DFT results

Formula, Symmetry, Method, Total magnetic moment [μB/formula unit]
sodium silver chloride Na₄AgCl₅, Immm, r²SCAN+rVV10, 0.00